Calculated properties

| Formula | Space group | System | Method | Migration barrier Em for 3D percolation [eV] |
|---|---|---|---|---|
| ZrTi6Bi6 | P6/mmm | Bi migration by the interstitial mechanism, path: the easiest that leads in all three directions | r²SCAN on a learned potential's paths | 1.58 |